Formula & Symmetry & System & Theory & Result & lab value \\
\hline
LiYF4 & I41/a & at 600 K & DFT (r2SCAN) & single-grain lattice thermal conductivity κl (a axis, 100 nm grain) 2.3 W m⁻¹ K⁻¹; b-axis lattice thermal conductivity of a single 100 nm grain 2.3 W m⁻¹ K⁻¹; intragranular κ_lat along the c axis (grain size 100 nm) 2.9 W m⁻¹ K⁻¹ & - \\
SiAsTe₃ & R3̄, no. 148 & - & r2SCAN+rVV10 shifted to the HSE06 gap & static refractive index n(0) 4.32; high-frequency dielectric constant ε∞ 18.7; real part of the complex refractive index at 589 nm 5.28; Δn(λ → ∞) 0.593; birefringence at 589 nm 0.447; threshold energy for direct absorption of 1 per micrometer 1.29 eV & - \\
Co₂PtNi₃ & P3m1, no. 156 & (0001)-plane biaxial strain: -3.6% & MACE-MPA-0 (machine-learned potential) & elastic strain energy 50.07 meV/atom; mean biaxial stress (tension positive) -20.20 GPa & - \\
RhSF & P3m1, no. 156 & fluorine interstitial, under the most favorable growth conditions for the defect & r2SCAN+rVV10 with HSE06 band edges & formation energy (EF = Eg/2) 1.28 eV & - \\
γ-Ca₂SiO₄ & Pnma, no. 62 & - & r2SCAN+rVV10 & E_form -3.37 eV per atom & formation enthalpy -539 kcal/mol (γ, single crystal, 298 K) \\
ScZrIn₂ & Cmmm, no. 65 & - & DFT (r2SCAN) & Vzz(Sc) 1.64 ×10²¹ V/m²; EFG asymmetry parameter η at the Sc site 0.97; modulus of the scandium nuclear quadrupole coupling e²Qq/h 8.71 MHz; highest pure quadrupole resonance frequency of scandium 1.68 MHz; Vzz(Zr) -4.55 ×10²¹ V/m²; EFG asymmetry parameter η at the Zr site 0.55 & - \\
VAl₃B₈ & P6/mmm, no. 191 & - & DFT (r2SCAN) & maximum on-site magnetic moment 0.80 μ_B; magnetic polarization J 0.00 T; magnitude of the spin polarisation of the Fermi-level density of states 0.00 %; FM stabilisation energy against the most favourable competing order -32 meV per magnetic atom & - \\
PuTa3O10 & Fddd & - & DFT (r2SCAN) & average volume per atom 13.6 Å³ per atom & - \\